## C<sub>2</sub>H<sub>6</sub>O<sub>6</sub>S<sub>2</sub>Zn in Cc
r2SCAN+rVV10 results
CBM effective mass: 1.30 mₑ

## BaIn2P2 in R-3m
r2SCAN results
CBM effective mass: 0.08 mₑ

## Be<sub>2</sub>HgZnTeSe<sub>3</sub> in Cm, (001) biaxial strain, ε<sub>∥</sub> = +1.6%, ε<sub>⊥</sub> = 0
r2SCAN results
CBM effective mass: 0.14 mₑ

## RbScSe2 in P63/mmc
r2SCAN+rVV10 results
CBM effective mass: 0.72 mₑ

## MgInAlO<sub>4</sub> in R3m
vdW-DF-C09 results
CBM effective mass: 0.30 mₑ

## Ca<sub>4</sub>PbTe<sub>5</sub> in I4/mmm
WC results
CBM effective mass: 0.15 mₑ

## Ra4AcIr3O12 in C2/m
r2SCAN results
CBM effective mass: 2.70 mₑ

## GdAsO4 in I41/a
PBEsol results
CBM effective mass: 4.26 mₑ